Calculated properties

At the r²SCAN+rVV10 with HSE06 band edges level, a nitrogen-for-selenium substitution in In2Se6Zn3 (#146) (3a position with (x, y, z) = (0, 0, 0.3)) (remark: further charges may be stable) shows an emission width at 300 K (electron capture at charge 0) of 0.35 eV.
At the r²SCAN with HSE06 band edges level, a manganese-for-magnesium substitution in alpha-Mg2O4Si (on the 4c site with fractional coordinates (0.22, 0.25, 0.49)) shows an emission width at 300 K (electron capture at charge +1) of 0.87 eV.
According to r²SCAN with HSE06 band edges, a hydrogen interstitial defect in periclase (MgO) has an emission width at 300 K (hole capture at charge -1) of 0.85 eV.
At the r²SCAN with HSE06 band edges level, a chlorine-for-oxygen substitution in CaO5Se2 (#61) (on the 8c site with fractional coordinates (0.1, 0.52, 0.18)) shows an emission width at 300 K (electron capture at charge +1) of 0.73 eV.
At the r²SCAN+rVV10 with HSE06 band edges level, the tellurium self-interstitial in BeHg2Te3 (#36) shows an emission width at 300 K (electron capture at charge +1) of 0.31 eV.
At the r²SCAN with HSE06 band edges level, a magnesium-for-lutetium substitution in LuO6Y3 (#5) (on the 4c site with fractional coordinates (0.25, 0.28, 0.22)) shows an emission width at 300 K (electron capture at charge 0) of 0.62 eV.
According to r²SCAN with HSE06 band edges, Cl on O's site in ZnO2 (Pa-3) has an emission width at 300 K (electron capture at charge 0) of 0.70 eV.
According to r²SCAN with HSE06 band edges, a sodium-for-calcium substitution in CCaN2 (#166) (remark: further charges may be stable) has an emission width at 300 K (electron capture at charge 0) of 0.55 eV.